First-principles data

DFT (r2SCAN) run on CuAl2-type Ta2Ni finished: frequency of the lowest Γ-point optical mode (negative values denote imaginary frequencies) = 80.48 cm-1
HSE06+D3(BJ) run on BiSbAlS4Cl (space group Cm), on the lattice of BiSbAlS4Br finished: frequency of the lowest Γ-point optical mode (negative values denote imaginary frequencies) = 50.63 cm-1
DFT (PBEsol) run on InAl2AsSb2 (space group P3m1) finished: frequency of the lowest Γ-point optical mode (negative values denote imaginary frequencies) = 35.68 cm-1
DFT (PBEsol) run on MnCo2Al4 (space group R-3m) (remark: not the ground state) finished: frequency of the lowest Γ-point optical mode (negative values denote imaginary frequencies) = 146.0 cm-1
MACE-MPA-0 (machine-learned potential) run on Cu2ZnSiS2Se2 (space group Fmm2), -2% biaxial strain in the (001) plane finished: frequency of the lowest Γ-point optical mode (negative values denote imaginary frequencies) = 70.02 cm-1
DFT (PBEsol) run on ε-FeSi (space group P213) finished: frequency of the lowest Γ-point optical mode (negative values denote imaginary frequencies) = 213.1 cm-1
HSEsol run on TaAuCuZn (space group F-43m) finished: frequency of the lowest Γ-point optical mode (negative values denote imaginary frequencies) = 125.2 cm-1
DFT (r2SCAN) run on Y2Cu2Sn (space group Cmmm) finished: frequency of the lowest Γ-point optical mode (negative values denote imaginary frequencies) = 85.92 cm-1
MACE-MPA-0 (machine-learned potential) run on SrIrCoB2 (space group I-4m2) finished: frequency of the lowest Γ-point optical mode (negative values denote imaginary frequencies) = 94.70 cm-1
PET-OMat-S (machine-learned potential) run on VTi2SiC4 (space group P3m1), uniaxial [11-20] strain of -0.5% finished: frequency of the lowest Γ-point optical mode (negative values denote imaginary frequencies) = 95.49 cm-1
hybrid DFT (HSE06) run on MgGa2GeN4 (space group I-42m), -1.5% strain along [001], no Poisson relaxation finished: frequency of the lowest Γ-point optical mode (negative values denote imaginary frequencies) = 213.3 cm-1
PET-OMAD-S (machine-learned potential) run on Mg4IrPtAl2 (space group P-6m2) finished: frequency of the lowest Γ-point optical mode (negative values denote imaginary frequencies) = 72.15 cm-1
DFT (r2SCAN) run on AuInAg2 (space group P4/mmm) finished: frequency of the lowest Γ-point optical mode (negative values denote imaginary frequencies) = 60.60 cm-1
r2SCAN+D3(BJ) run on Ti2Nb2SeS (space group Imma), shear strain of +1.12% between the [010] and [001] directions finished: frequency of the lowest Γ-point optical mode (negative values denote imaginary frequencies) = 71.26 cm-1
DFT (PBEsol) run on B5AlP4As2 (space group P3m1) finished: frequency of the lowest Γ-point optical mode (negative values denote imaginary frequencies) = 73.31 cm-1
DFT (PBEsol) run on ZrTiPd (space group P4/nmm), +1.6% biaxial strain in the (001) plane, other dimensions held finished: frequency of the lowest Γ-point optical mode (negative values denote imaginary frequencies) = 82.53 cm-1